Simulation summary

formula, space group, theory, isochoric molar heat capacity at 50 K [J/(mol K)], isochoric molar heat capacity at 100 K [J/(mol K)], isochoric molar heat capacity at 200 K [J/(mol K)], isochoric molar heat capacity at 298 K [J/(mol K)], isochoric molar heat capacity at 600 K [J/(mol K)], isochoric molar heat capacity at 1000 K [J/(mol K)]
AgZnGaF6, P-31c, r²SCAN, 49.5, 100.8, 164.7, 191.7, 215.1, 221.4
Sr3Al3NbSi2O14, P321, r²SCAN, 62, 163, 308, 398, 511, 550
Rb2Na4Co2O5, P4_2/mnm, r2SCAN+U, 83, 176, 254, 285, 312, 320
ZnIn2VO6, P1, r2SCAN+U, 30, 80, 155, 194, 233, 243
arsenopyrite-type RuSbTe, P2_1/c, r²SCAN, 19.2, 47.4, 66.0, 70.5, 73.8, 74.4
BiRuS, P2_1/c, r²SCAN, 17.4, 40.5, 61.2, 68.1, 72.9, 74.1
Tl2SrO4, Pnma, r²SCAN, 39.2, 82.6, 132.3, 151.9, 168.0, 172.2
ordered Mg0.5Cd0.5S, Cm, r²SCAN, 12.8, 25.8, 40.2, 45.0, 48.6, 49.4